Formula; Symmetry; Theory; Remark; Result
FePt; Amm2; PBEsol+SOC; another spin order may be lower; total spin moment per formula unit 3.24 μB
Ti2MoB4; Imm2; r²SCAN; -; magnetic moment 0.00 μB/formula unit
Cs2Ag2F9; I4/m; r²SCAN; -; net moment per formula unit 1.00 μB
LiCaGaAsS; R-3m; r²SCAN; -; magnetic moment per formula unit 0.00 μB
rhombohedral BiFeO3; R3c; r2SCAN+U; -; magnetic moment 0.00 μB per formula unit
FeAuF5; P-1; r2SCAN+U; -; magnetic moment 0.00 μB per formula unit
Ag3NiNbO5; P-1; r2SCAN+U; the magnetic order is undecided; total spin moment per formula unit 0.00 μB
FeTi6SbO16; P2; r2SCAN+U; the magnetic order is undecided; magnetic moment per formula unit 5.00 μB